First-principles data

r2SCAN+U gives La4MnO13Si3 (P63, no. 173) an onset of opposite-spin states below the top of the valence band of 0.65 eV and an opposite-spin conduction band edge above the CBM of 0.11 eV.
r2SCAN+rVV10 predicts that Cr2K2Te6U (C2/m, no. 12) has an onset of opposite-spin states below the top of the valence band of 0.09 eV and an opposite-spin conduction band edge above the CBM of 1.19 eV.
r2SCAN+U gives CuFeF6 (Fm-3m) an onset of opposite-spin states below the top of the valence band of 0.36 eV and an opposite-spin conduction band edge above the CBM of 2.39 eV.
r2SCAN+U gives O10Pu3Rb4 (P21/c, no. 14) an onset of opposite-spin states below the top of the valence band of 1.02 eV and an opposite-spin conduction band edge above the CBM of 0.60 eV.
r²SCAN predicts that KNaAmF6 (P-1) has an onset of opposite-spin states below the top of the valence band of 1.47 eV and an opposite-spin conduction band edge above the CBM of 1.90 eV.